TcTe2Cl12 (space group R-3m) / r²SCAN+rVV10 / energy of formation -0.84 eV/atom
triclinic Hg1 Li1 Mo1 O4 (space group No. 2) / r²SCAN / calculated band gap 2.99 eV
SnSiO4 (space group I-4) / HSE06@PBE / calculated band gap 5.06 eV
Li2TlAlS4 (space group I-42m) / PET-OMAD, quasi-harmonic to first order (on a structure that the potential relaxed and DFT didn't) / mean linear thermal expansion at 300 K by a learned potential 8.0 10⁻⁶/K / mean linear thermal expansion from 300 to 1000 K by a learned potential 9.9 10⁻⁶/K / thermal expansion along a at 300 K by a learned potential 4.6 10⁻⁶/K / thermal expansion along b at 300 K by a learned potential 4.6 10⁻⁶/K / thermal expansion along c at 300 K by a learned potential 14.7 10⁻⁶/K